Simulation summary

Formula; Space group; Method; Mean distance from Sc to its nearest neighbour [Å]
Ba2Sc2O2Te3; C2/m; DFT-r2SCAN; 1.882